DFT results

Sn5In2 (space group R-3m) was studied in r2SCAN meta-GGA, where its energy above hull equals 179 meV/atom, its cohesive energy equals 2.84 eV/atom, its states at Fermi level equals 0.52 per eV per atom, its unenhanced Sommerfeld coefficient equals 8.47 mJ/(mol K²), its density equals 7.23 g/cm³ and its formation energy with spin-orbit coupling equals 0.182 eV/atom.

Within r2SCAN+rVV10, Ba4As (space group Fdd2) is found to have an energy above hull of 60 meV/atom, a cohesive energy of 3.02 eV/atom, a states at Fermi level of 0.15 per eV per atom, an unenhanced Sommerfeld coefficient of 1.70 mJ/(mol K²) and a density of 3.75 g/cm³.

Within r2SCAN meta-GGA, ZrIr7 (space group Fm-3m) is found to have an energy above hull of 13 meV/atom, a cohesive energy of 7.33 eV/atom, a states at Fermi level of 0.60 per eV per atom, an unenhanced Sommerfeld coefficient of 11.36 mJ/(mol K²), a density of 20.14 g/cm³ and a formation energy with spin-orbit coupling of -0.378 eV/atom.

Within r2SCAN meta-GGA, ScPd7Si2 (space group I4/mmm) is found to have an energy above hull of 22 meV/atom, a cohesive energy of 4.98 eV/atom, a states at Fermi level of 0.27 per eV per atom, an unenhanced Sommerfeld coefficient of 6.5 mJ/(mol K²) and a density of 9.10 g/cm³.

Co3Mo (space group I4/mmm) was studied in PBEsol+DMFT, where its electronic heat capacity coefficient γ equals 25.844 mJ/(mol K²).

Pd2AuSn4 (space group R-3m) was studied in r2SCAN meta-GGA, where its energy above hull equals 0.0 meV/atom, its cohesive energy equals 3.86 eV/atom, its states at Fermi level equals 0.34 per eV per atom, its unenhanced Sommerfeld coefficient equals 5.60 mJ/(mol K²), its density equals 9.55 g/cm³ and its formation energy with spin-orbit coupling equals -0.332 eV/atom.

Sn6As2TeSe3 (space group C2/m) was studied in r2SCAN+rVV10, where its energy above hull equals 67 meV/atom, its cohesive energy equals 3.38 eV/atom, its states at Fermi level equals 0.40 per eV per atom, its unenhanced Sommerfeld coefficient equals 11.3 mJ/(mol K²), its density equals 6.45 g/cm³ and its formation energy with spin-orbit coupling equals -0.243 eV/atom.

CrMnP2 (space group P63/mmc) was studied in PBEsol+DMFT, where its electronic heat capacity coefficient γ equals 13.688 mJ/(mol K²).

VTiGeC (space group P-3m1) was studied in r2SCAN+DMFT at 600 K with a fixed double counting, where its magnetic ions' share of the states at the poorer edge of the gap by DMFT, taken as 0 if there is no gap or a wide band sets it equals 0.00 % and its electronic heat capacity coefficient by DMFT equals 3.76 mJ/(mol K²).

Cs2AgU3Se8 (space group Cm) was studied in r2SCAN+rVV10, where its energy above hull equals 76 meV/atom, its cohesive energy equals 4.51 eV/atom, its states at Fermi level equals 0.13 per eV per atom, its unenhanced Sommerfeld coefficient equals 4.5 mJ/(mol K²), its density equals 5.72 g/cm³ and its formation energy with spin-orbit coupling equals -1.352 eV/atom.

Within r2SCAN+rVV10, PtPdLa2Sb2 (space group P3m1) is found to have an energy above hull of 1 meV/atom, a cohesive energy of 5.40 eV/atom, a states at Fermi level of 0.17 per eV per atom, an unenhanced Sommerfeld coefficient of 2.40 mJ/(mol K²), a density of 9.07 g/cm³ and a formation energy with spin-orbit coupling of -1.281 eV/atom.

Ni2PtSc3 (space group P4/mmm) was studied in PBEsol+DMFT, where its electronic heat capacity coefficient γ equals 9.408 mJ/(mol K²).

Within r2SCAN meta-GGA, Rh9CrMo2 (space group P4/mmm) is found to have an energy above hull of 23 meV/atom, a cohesive energy of 5.51 eV/atom, a states at Fermi level of 0.74 per eV per atom, an unenhanced Sommerfeld coefficient of 20.9 mJ/(mol K²) and a density of 11.62 g/cm³.

Within r2SCAN meta-GGA, Ir2MgGe2 (space group P4/nmm) is found to have an energy above hull of 79 meV/atom, a cohesive energy of 5.13 eV/atom, a states at Fermi level of 0.31 per eV per atom, an unenhanced Sommerfeld coefficient of 3.65 mJ/(mol K²), a density of 10.84 g/cm³ and a formation energy with spin-orbit coupling of -0.363 eV/atom.

Within r2SCAN meta-GGA, MnZrSb (space group Pnma) is found to have an energy above hull of 14 meV/atom, a cohesive energy of 4.35 eV/atom, a states at Fermi level of 0.52 per eV per atom, an unenhanced Sommerfeld coefficient of 3.63 mJ/(mol K²), a density of 7.51 g/cm³ and a formation energy with spin-orbit coupling of -0.527 eV/atom.

Zn12Ag3Hf (space group P4/mmm) was studied in r2SCAN meta-GGA, where its energy above hull equals 51 meV/atom, its cohesive energy equals 2.10 eV/atom, its states at Fermi level equals 0.23 per eV per atom, its unenhanced Sommerfeld coefficient equals 8.5 mJ/(mol K²), its density equals 8.82 g/cm³ and its formation energy with spin-orbit coupling equals -0.058 eV/atom.

Within r2SCAN meta-GGA, CrMo3B4 (space group Imm2) is found to have an energy above hull of 12 meV/atom, a cohesive energy of 6.13 eV/atom, a states at Fermi level of 0.32 per eV per atom, an unenhanced Sommerfeld coefficient of 6.08 mJ/(mol K²) and a density of 8.02 g/cm³.

Zn4Ag2Ca3 (space group C2/m) was studied in r2SCAN meta-GGA, where its energy above hull equals 46 meV/atom, its cohesive energy equals 2.25 eV/atom, its states at Fermi level equals 0.52 per eV per atom, its unenhanced Sommerfeld coefficient equals 10.98 mJ/(mol K²) and its density equals 4.96 g/cm³.

Within r2SCAN meta-GGA, Al7Pd4Ca3 (space group C2/m) is found to have an energy above hull of 52 meV/atom, a cohesive energy of 4.11 eV/atom, a states at Fermi level of 0.34 per eV per atom, an unenhanced Sommerfeld coefficient of 11.3 mJ/(mol K²) and a density of 4.67 g/cm³.

Within r2SCAN meta-GGA, V2ZnGa (space group P4/mmm) is found to have an energy above hull of 0.0 meV/atom, a cohesive energy of 3.69 eV/atom, a states at Fermi level of 0.33 per eV per atom, an unenhanced Sommerfeld coefficient of 3.16 mJ/(mol K²) and a density of 7.01 g/cm³.

a-Zr67Y33 was studied in r2SCAN meta-GGA (remark: a learned potential made the glass; some cells are partly ordered), where its states at Fermi level equals 1.2 per eV per atom and its bare Sommerfeld coefficient equals 3.4 ×10⁻⁴ k_B/K per atom.

Within r2SCAN meta-GGA, Al5Cu3Y2 (space group Ibam) is found to have an energy above hull of 27 meV/atom, a cohesive energy of 4.27 eV/atom, a states at Fermi level of 0.32 per eV per atom, an unenhanced Sommerfeld coefficient of 7.6 mJ/(mol K²) and a density of 4.77 g/cm³.

Within r2SCAN meta-GGA, Al4Au3Ba2Si (space group P-4m2) is found to have an energy above hull of 59 meV/atom, a cohesive energy of 3.90 eV/atom, a states at Fermi level of 0.52 per eV per atom, an unenhanced Sommerfeld coefficient of 12.2 mJ/(mol K²), a density of 7.43 g/cm³ and a formation energy with spin-orbit coupling of -0.582 eV/atom.

Within PBEsol+DMFT, Pt2CoIrSc4 (space group R-3m) (using the Sc4IrCoNi2 cell parameters) is found to have an electronic heat capacity coefficient γ of 17.552 mJ/(mol K²).